When WYC2 (Pnma) is calculated with DFT-r2SCAN, the shear modulus is 122 GPa and the Young's modulus is 307 GPa.
We ran DFT-r2SCAN on CoAs on ZnO(0001) and found that its interface energy is 1.14 J/m².
When V2U3Li2O15 (I4_1/amd) is calculated with DFT-r2SCAN, the formation energy is -2.94 eV/atom.
When delafossite RhCuO2 is calculated with r2SCAN shifted to the HSE06 gap, the calculated onset above band gap is 0.76 eV, the onset of direct absorption at 10 per μm is 3.12 eV, the direct absorption at 589 nm is 0.00 per μm and the efficiency of an ideal solar cell 0.5 μm thick by direct absorption is 3.1 %.